Simulation summary

Q: What does r²SCAN give for Y2Pt3Si (space group #4)?
A: The magnetic moment per atom is 0.0 Bohr magnetons per atom.

Task: estimate the r²SCAN result for Ti3IrB4 (space group Pmmm).
Answer: magnetic moment per atom 0.0 Bohr magnetons per atom

Task: estimate the r²SCAN result for TiV2GeB4 (space group #187).
Answer: magnetic moment per atom 0.0 Bohr magnetons per atom

Task: estimate the r²SCAN+rVV10 result for lead thiocyanate (Pb(SCN)2) (space group #12).
Answer: magnetic moment per atom 0.0 Bohr magnetons per atom

Q: What does r²SCAN give for AgNi3O2F6 (space group #164) (remark: the magnetic order is undecided)?
A: The magnetic moment per atom is 0.1 Bohr magnetons per atom.

Task: estimate the r²SCAN result for LiCaFeAs2 (space group #129).
Answer: magnetic moment per atom 0.0 Bohr magnetons per atom

Task: estimate the GGA-PBE result for TmRu3B2 (space group #191) (remark: 4f moments left out).
Answer: magnetic moment per atom 0.0 Bohr magnetons per atom

Task: estimate the r²SCAN result for Li4NiFe3O8 (space group #8).
Answer: magnetic moment per atom 0.0 Bohr magnetons per atom

Task: estimate the r²SCAN result for CaPt4Si3 (space group #123).
Answer: magnetic moment per atom 0.0 Bohr magnetons per atom

Task: estimate the r²SCAN+rVV10 result for BaAg2SiS4 (space group I-42m).
Answer: magnetic moment per atom 0.0 Bohr magnetons per atom

Task: estimate the r²SCAN result for Li2BaPbO4 (space group #121).
Answer: magnetic moment per atom 0.0 Bohr magnetons per atom

Q: What does r²SCAN give for KY2CuS4 (space group #63)?
A: The magnetic moment per atom is 0.0 Bohr magnetons per atom.

Q: What does r²SCAN give for RbMnI3 (space group #9)?
A: The magnetic moment per atom is 0.0 Bohr magnetons per atom.

Q: What does r²SCAN give for KPtAs (space group P213)?
A: The magnetic moment per atom is 0.0 Bohr magnetons per atom.

Q: What does r²SCAN give for K2Hg3Se (space group #189)?
A: The magnetic moment per atom is 0.0 Bohr magnetons per atom.

Task: estimate the r²SCAN+rVV10 result for CsPaF6 (space group #148).
Answer: magnetic moment per atom 0.0 Bohr magnetons per atom